Calculated properties

* MnRh₆Al₅ intermetallic (Cmmm, #65), (0 1 0) facet, 12.6-Å-thick slab: LDA E_vac − E_F 4.99 eV